First-principles data

formula & space group & case & functional & result \\
\hline
Sc$_{6}$SiTe$_{5}$ & C2/m & - & r2SCAN & abs(m$_{spin}$) on Sc (SOC) 0.13 μB; net spin moment with SOC 1.39 μB per formula unit \\
Zn$_{3}$P$_{2}$S$_{8}$ & P$\bar{4}$n2 & mobile electrons & HSE06 with spin–orbit coupling & peak thermoelectric power factor per relaxation time at room temperature 5.6 ×10¹⁰ W/(m K² s); peak thermoelectric power factor per relaxation time at 600 K 14 ×10¹⁰ W/(m K² s); peak thermoelectric power factor per relaxation time at 900 K 22 ×10¹⁰ W/(m K² s) \\
SnCuAsSe$_{3}$ & P2$_{1}$/m & - & r2SCAN & DOS-weighted average of E − E$_{VBM}$ over occupied As 4s states -10.70 eV; 4p-projected electron count per As site in the occupied bands 2.8; 4p-projected electron count per Se site in the occupied bands 4.5; DOS-weighted average of E − E$_{VBM}$ over occupied Se 4p states -3.22 eV \\
CuGaGe2P4 & Pmm2 & - & r2SCAN+rVV10 & formation enthalpy -0.20 eV per atom \\
SbP$_{4}$O$_{12}$ & C2/c & - & r2SCAN & mean atomic volume 12.2 Å3/atom \\
Ba$_{2}$GeP$_{2}$ & P2$_{1}$/c & (010) surface, terminated by Ge over 2 P & r2SCAN+rVV10 & surface energy per unit area 0.83 J m-2 \\
Co2Si-type SnPd$_{2}$ & - & point defect Ga$_{\mathrm{Sn}}$, 1 out of 8 & SevenNet-l3i5 (machine-learned potential) & substitutional energy -0.26 eV \\
La$_{2}$CuScS$_{5}$ & Cmc2$_{1}$, #36 & - & r2SCAN & calculated band-gap energy 0.43 eV \\
InCuHf$_{2}$ & P4/mmm & - & r2SCAN & Hf 5d contribution to N(E$_{F}$) in states per eV per Hf atom 0.98; Cu 3d contribution to N(E$_{F}$) in states per eV per Cu atom 0.11; In 5s contribution to N(E$_{F}$) in states per eV per In atom 0.007; In 5p contribution to N(E$_{F}$) in states per eV per In atom 0.13 \\
Sc$_{8}$BiS$_{4}$ & I4/m & - & r2SCAN & 11 component of the elastic stiffness tensor in Voigt notation 111 GPa; 12 component of the elastic stiffness tensor in Voigt notation 65.3 GPa; 13 component of the elastic stiffness tensor in Voigt notation 59.3 GPa; 33 component of the elastic stiffness tensor in Voigt notation 148 GPa; 44 component of the elastic stiffness tensor in Voigt notation 43.0 GPa; 66 component of the elastic stiffness tensor in Voigt notation 31.8 GPa \\
Ru$_{3}$Nb$_{2}$Si$_{2}$ & R3m & - & HSE06 with spin–orbit coupling & Seebeck coefficient at zero doping and T = 600 K -249 uV/K; Seebeck coefficient at zero doping and T = 900 K -183 uV/K \\
SnTiLi$_{4}$O$_{6}$ & C2 & - & r2SCAN & closest Ti–O contact distance 1.95 angstrom; closest Sn–O contact distance 2.06 angstrom; closest Li–O contact distance 2.07 angstrom \\
D022 TaPt3 & I4/mmm & - & r2SCAN & calculated density 20.41 g cm⁻³; decomposition energy (negative if stable) 12 meV/atom; atomisation energy per atom 7.01 eV per atom; N(E$_{F}$) 0.35 per eV per atom \\
Cs2ScU3O12 & R-3m & - & r2SCAN & bandwidth of hyperbolic dispersion 0.09 eV; mean interband ε″ (800–2500 nm) 0.67 \\
SnV$_{3}$ & P4/mmm & neutral point defect Vac$_{\mathrm{Sn}}$, vanadium-rich, 32 atoms/cell & r2SCAN & formation energy 3.10 eV \\
AlIn$_{4}$N$_{3}$P$_{2}$ & Cm & - & PBEsol & N(E) within ~0.2 eV of E$_{F}$ 0.049 states/eV per atom \\